1. orthorhombic SmRb3Sb2 (Ibam): r2SCAN+rVV10 conventional cell volume (24 atoms) 1120 Å³
2. rock-salt ErS: r2SCAN conventional cell volume (8 atoms) 161.0 Å³
3. monoclinic MnSbSe2 (P2_1/m): r2SCAN+rVV10 conventional cell volume 198.6 Å³, number of atoms in the cell 8
4. trigonal Bi2AcLi2K (P-3m1): r2SCAN+rVV10 conventional cell volume 187.7 Å³, number of atoms in the cell 6, volume per atom 31.28 Å³
5. orthorhombic Ga2MnHf2Si (Pbcm): PBE conventional cell volume (Z = 4) 409.9 Å³, volume per atom 17.08 Å³
6. hexagonal SrNiO3 (P63/mmc): r2SCAN+rVV10 conventional cell volume 116.8 Å³, number of atoms in the cell 10
7. SrCl2·6H2O (P321): r2SCAN+rVV10 conventional cell volume 215.9 Å³, number of atoms in the cell 21
8. LiNb3O8 (C2/c): PBEsol conventional cell volume 547.5 Å³, number of formula units Z 4, volume per atom 11.41 Å³
9. rhombohedral AlSi2P (R3m): HSE06 conventional cell volume (hexagonal axes, 12 atoms) 245.5 Å³
10. MnFeTe2 (P-3m1): PBE conventional cell volume 79.31 Å³, number of formula units Z 1, volume per atom 19.83 Å³
11. orthorhombic Sn2Ti3O10 (Cmm2): r2SCAN conventional cell volume (Z = 4) 664.8 Å³, volume per atom 11.08 Å³
12. hexagonal CoMnP (P-62m): r2SCAN conventional cell volume (Z = 3) 101.8 Å³, volume per atom 11.31 Å³
13. trigonal Al3BN2As2 (P3m1): HISS conventional cell volume 110.4 Å³, number of atoms in the cell 8, volume per atom 13.80 Å³
14. andalusite-type Al2GeO5: r2SCAN conventional cell volume (Z = 4) 361.6 Å³, volume per atom 11.30 Å³
15. monoclinic Al16SbAs15S48 (Cm): optB86b-vdW conventional cell volume 3450 Å³, number of formula units Z 2
16. tetragonal FeNiRb2Cl6 (P4/mmm): r2SCAN+U+rVV10 conventional cell volume 234.2 Å³, number of atoms in the cell 10, volume per atom 23.42 Å³